{"formula": "Lu2Ti4O11", "sg": "C2/c", "case": "O_i, defect formation energy minimized over growth conditions", "xc": "r²SCAN with HSE06 band edges", "remark": "further charges may be stable", "E_f(q = -2, E_F = E_VBM) [eV]": 7.85}
{"formula": "HfTiRuPtSb2", "sg": "Cc", "case": "uniaxially strained by +0.8% along [010]", "xc": "r²SCAN+rVV10", "computed smallest direct gap [eV]": 1.162}